Compound & Symmetry & System & Theory & Mean atomic volume [Å^3/atom] \\
\hline
AgCrF$_5$ & C2/m & - & r²SCAN+U & 14.1 \\
Ga$_{0.933}$B$_{0.067}$N & P6$_3$mc & chemically disordered alloy & DFT-r2SCAN & 10.9 \\
Ti$_4$AgGa$_3$ & P4/mmm & - & MACE-MPA-0 (machine-learned potential) & 16.1 \\
MgCdTe$_2$ & C2/m & - & DFT-PBEsol & 26.5 \\